Calculated properties

## TaPt2 (space group I4/mmm)
DFT (PBEsol) results
entropy at 298.15 K: 127.56 J/(mol K)

## tetragonal GaB₂N₂P (space group I4̄m2)
PET-OMAD-S (machine-learned potential) results
entropy at 298.15 K: 68.22 J/(mol K)

## NiAs-type ScTe
PET-OMAD-S (machine-learned potential) results
entropy at 298.15 K: 74.68 J/(mol K)

## MgBe2N2 (space group P-3m1)
PET-OMAD-S (machine-learned potential) results
entropy at 298.15 K: 42.825 J/(mol K)

## tetragonal SrAuO₂ (space group P4/mmm)
r2SCAN meta-GGA results
entropy at 298.15 K: 128.80 J/(mol K)

## rocksaline MgMoN₂, under 12 GPa pressure
DFT (PBEsol) results
entropy at 298.15 K: 45.16 J/(mol K)

## trigonal Sr₂CaTe₃ (space group P3̄m1)
PET-OMAD-S (machine-learned potential) results
entropy at 298.15 K: 265.14 J/(mol K)

## tetragonal MoRh (space group P4/mmm)
PET-OMAD-S (machine-learned potential) results
entropy at 298.15 K: 64.00 J/(mol K)

## Be5Ti (space group P6/mmm)
DFT (PBEsol) results
entropy at 298.15 K: 70.56 J/(mol K)

## trigonal SrAg₂Se₂ (space group P3̄m1)
PET-OMAD-S (machine-learned potential) results
entropy at 298.15 K: 231.40 J/(mol K)

## Sr3SeTe2 (space group P-3m1)
r2SCAN meta-GGA results
entropy at 298.15 K: 265.20 J/(mol K)

## beta-BeO
DFT-LDA results
entropy at 298.15 K: 14.114 J/(mol K)
measured: BeO (bromellite, P63mc): standard entropy = 13.77 J/(mol K) (298 K)

## rhombohedral YInSe₂ (space group R3̄m)
PET-OMAD-S (machine-learned potential) results
entropy at 298.15 K: 179.48 J/(mol K)

## trigonal MgCd₂O₃ (space group P3̄m1)
PET-OMAD-S (machine-learned potential) results
entropy at 298.15 K: 145.44 J/(mol K)

## trigonal GeSi₃ (space group P3̄m1)
DFT (PBEsol) results
entropy at 298.15 K: 91.28 J/(mol K)

## A-type La₂O₃
r2SCAN meta-GGA results
entropy at 298.15 K: 130.50 J/(mol K)
measured: standard entropy = 128.03 J/(mol K) (298 K)

## tetragonal YAu₂ (space group I4/mmm)
PET-OMAD-S (machine-learned potential) results
entropy at 298.15 K: 136.20 J/(mol K)

## trigonal Sc₂YN₃ (space group P3̄m1)
DFT (PBEsol) results
entropy at 298.15 K: 102.78 J/(mol K)

## NiAs-type MgSe (space group P63/mmc)
r2SCAN meta-GGA results
entropy at 298.15 K: 63.50 J/(mol K)
measured: MgSe (phase not stated): standard entropy = 62.8 J/(mol K) (298 K)

## hexagonal Na₃P
DFT (PBEsol) results
entropy at 298.15 K: 143.32 J/(mol K)

## tetragonal Mg₃BN₃ (space group P4/mmm), under 5 GPa pressure
DFT-LDA results
entropy at 298.15 K: 98.28 J/(mol K)

## tetragonal CaN₂ (space group I4/mmm)
r2SCAN meta-GGA results
entropy at 298.15 K: 62.22 J/(mol K)

## hexagonal RuB (space group P6₃/mmc)
PET-OMAD-S (machine-learned potential) results
entropy at 298.15 K: 37.56 J/(mol K)

## Hf2O (space group P-3m1)
DFT (PBEsol) results
entropy at 298.15 K: 90.57 J/(mol K)

## trigonal HgMgS₂ (space group P3m1)
PET-OMAD-S (machine-learned potential) results
entropy at 298.15 K: 142.48 J/(mol K)

## hexagonal MoP
PET-OMAD-S (machine-learned potential) results
entropy at 298.15 K: 42.00 J/(mol K)

## tetragonal InGaS₂ (space group I4/mcm)
PET-OMAD-S (machine-learned potential) results
entropy at 298.15 K: 138.76 J/(mol K)

## hexagonal Mg₃N₂ (space group P6₃/mmc)
PET-OMAD-S (machine-learned potential) results
entropy at 298.15 K: 83.15 J/(mol K)
measured: Mg3N2 (cubic, Ia-3): standard entropy = 88 J/(mol K)

## CaAl2As2 (space group R-3m)
r2SCAN meta-GGA results
entropy at 298.15 K: 144.70 J/(mol K)

## rutile SnO₂
r2SCAN meta-GGA results
entropy at 298.15 K: 52.71 J/(mol K)
measured: standard entropy = 49.04 J/(mol K) (tetragonal, 298 K)

## rhombohedral TeO₃ (space group R3̄c), under 6 GPa pressure
PET-OMAD-S (machine-learned potential) results
entropy at 298.15 K: 67.52 J/(mol K)
measured: TeO3 (R-3c) at ambient pressure: standard entropy = 63.48 J/(mol K) (298 K)

## hexagonal CaO (space group P6₃/mmc)
r2SCAN meta-GGA results
entropy at 298.15 K: 39.46 J/(mol K)
measured: CaO (Fm-3m): standard entropy = 40 J/(mol K) (298.15 K)